1. ZnMg4S3Se2 (Cm): r2SCAN unit-cell volume 467.2 Å³, number of formula units Z 2, volume per atom 23.36 Å³